[r2SCAN] LaPdSn (space group Pnma): volume of the conventional unit cell (Z = 4) = 294.8 Å³
[r2SCAN] In4PN2Sb (space group P-4m2): unit cell volume = 176.4 Å³, number of formula units Z = 1